DFT results

orthorhombic barium calcium ruthenium oxide (BaCaRu2O6) [Imm2] by PBE -> unit cell volume 250.4 Å³, number of formula units Z 2
monoclinic ordered Br0.5Cl0.5O2 [P2_1] by HSE06+D3 -> cell volume V (12 atoms) 215.5 Å³
orthorhombic zirconium cobalt silicide (Zr2CoSi) [Pmc2_1] by r2SCAN -> unit-cell volume 137.9 Å³, number of atoms in the cell 8, volume per atom 17.24 Å³
hexagonal AuMo4C2As [P-6m2] by SCAN -> unit cell volume (8 atoms) 108.3 Å³, volume per atom 13.54 Å³